a thermal average over PBEsol's bands (fitted to HSE06's, with spin-orbit coupling) predicts that InAl<sub>2</sub>Sb<sub>3</sub> (#44) has a hole transport effective mass m*<sub>σ</sub> from HSE06 bands of 0.357 m0.
a thermal average over PBEsol's bands (fitted to HSE06's, with spin-orbit coupling) gives ordered Ge<sub>0.125</sub>Si<sub>0.875</sub>C (#25) (carriers: both) a hole transport effective mass m*<sub>σ</sub> from HSE06 bands of 0.544 m0.
a thermal average over PBEsol's bands (fitted to HSE06's, with spin-orbit coupling) gives chalcopyrite ZnSiP2 (I-42d) a hole transport effective mass m*<sub>σ</sub> from HSE06 bands of 0.503 m0.